Simulation summary

According to DFT (r2SCAN), lithium superoxide in No. 71 has a ρ_a(300 K) of 60 micro-ohm cm, an electrical resistivity along the b axis at room temperature of 54 micro-ohm cm and a c-axis resistivity at room temperature of 75 micro-ohm cm. According to DFT (r2SCAN), TbPtSn in Pnma has a ρ_a(300 K) of 61 micro-ohm cm, an electrical resistivity along the b axis at room temperature of 25 micro-ohm cm and a c-axis resistivity at room temperature of 46 micro-ohm cm. At the DFT (r2SCAN) level, ScCo2Si2 in No. 139 shows a ρ_a(300 K) of 19 micro-ohm cm and a c-axis resistivity at room temperature of 9.1 micro-ohm cm. According to DFT (r2SCAN), NbCuSi2 in No. 129 has a ρ_a(300 K) of 29 micro-ohm cm and a c-axis resistivity at room temperature of 24 micro-ohm cm. At the PBEsol+SOC level, Hf2Se in P63/mmc shows a ρ_a(300 K) of 43 micro-ohm cm and a c-axis resistivity at room temperature of 170 micro-ohm cm. According to PBEsol+SOC, SrMg2Pt in No. 63 has a ρ_a(300 K) of 24 micro-ohm cm, an electrical resistivity along the b axis at room temperature of 32 micro-ohm cm and a c-axis resistivity at room temperature of 15 micro-ohm cm. According to DFT (r2SCAN), CdI2-type rhodium ditelluride has a ρ_a(300 K) of 31 micro-ohm cm and a c-axis resistivity at room temperature of 62 micro-ohm cm. According to DFT (r2SCAN), Fe3Al2Si4 in No. 63 has a ρ_a(300 K) of 6.5 micro-ohm cm, an electrical resistivity along the b axis at room temperature of 200 micro-ohm cm and a c-axis resistivity at room temperature of 210 micro-ohm cm. According to PBEsol+SOC, Sc4C2SbSe in No. 187 has a ρ_a(300 K) of 41 micro-ohm cm and a c-axis resistivity at room temperature of 460 micro-ohm cm. At the DFT (r2SCAN) level, BaNi2Al9 in No. 191 shows a ρ_a(300 K) of 30 micro-ohm cm and a c-axis resistivity at room temperature of 20 micro-ohm cm. At the DFT (r2SCAN) level, Ti2GeSi3 in No. 20 shows a ρ_a(300 K) of 12 micro-ohm cm, an electrical resistivity along the b axis at room temperature of 13 micro-ohm cm and a c-axis resistivity at room temperature of 13 micro-ohm cm.